Calculated properties

- Pt3Au6ZnHg2 in Cmm2, orthorhombic: BEEF-vdW mean density of states in a window of roughly ±0.4 eV centred on E_F 0.332 states/eV per atom, energy relative to the composition-weighted average of PtAu2Zn and PtAu2Hg in their P4mm forms 13.40 meV per atom
- Mg4V2O9 in P-3c1, trigonal, holes: r²SCAN+SOC Seebeck coefficient at 300 K and a carrier concentration of 1e+18 cm⁻³ 738 μV/K, Seebeck coefficient at 300 K and a carrier concentration of 1e+19 cm⁻³ 540 μV/K, Seebeck coefficient at 300 K and a carrier concentration of 1e+20 cm⁻³ 347 μV/K, Seebeck coefficient at 300 K and a carrier concentration of 1e+21 cm⁻³ 174 μV/K
- mercury(II) selenide in R3m, rhombohedral, cell parameters taken from CdSe: B3LYP (remark: doubtful: the k-mesh, or the interpolation on it, may be too coarse) calculated minimum direct band gap 0.365 eV; vs experiment: unstrained HgSe (F-43m): band gap 0.0 eV (zero-gap material)
- LaCuZn in Pmma, orthorhombic: r2SCAN modulus of rigidity 16.8 GPa, modulus of elasticity 46.2 GPa, transverse contraction ratio 0.38, mass density 6.86 g/cc, bulk modulus 57.8 GPa, elastic anisotropy index Aᵁ 0.48
- Bi3ScTi3O12 in Pc, monoclinic: r2SCAN C46 3.5 GPa
- Cd3Hg3S2Se4 in P1, triclinic: PBEsol transverse wave speed c_T in a polycrystalline solid 1.505 km s⁻¹, Debye temperature from elastic constants 167.8 K
- 1T-titanium(IV) selenide in P-3m1, trigonal: r²SCAN+rVV10 (remark: has imaginary modes) frequency of the most unstable phonon mode -46 cm-1
- CrGaS3 in Cmc21: PBEsol+DMFT maximum long-time d-shell magnetic moment in the paramagnetic phase 3.120 Bohr magnetons, largest instantaneous d-shell moment m_inst 3.326 Bohr magnetons
- Ge2SeTe in Pmn21, orthorhombic: LDA (remark: doubtful: it includes the strain energy of another functional's geometry) ΔE_f -0.09 eV atom⁻¹
- FeCo4Ga3 in P4/mmm, tetragonal: PBEsol+SOC mean density of states in a window of roughly ±0.2 eV centred on E_F 0.534 states/eV per atom, largest on-site spin moment 2.764 Bohr magnetons, maximum absolute local orbital moment 0.051 Bohr magnetons
- kyanite-type Al2GeO5 in P-1: r2SCAN aluminum 3p occupation number per atom 0.7, normalized first moment of the occupied Al 3p projected density of states about the VBM -3.86 eV, germanium 4s occupation number per atom 0.6, normalized first moment of the occupied Ge 4s projected density of states about the VBM -7.66 eV, germanium 4p occupation number per atom 1.0, normalized first moment of the occupied Ge 4p projected density of states about the VBM -4.51 eV
- Rb2Ga2Se3 in C2/m, monoclinic: r²SCAN+rVV10 energy separation between the two highest valence bands 0.84 eV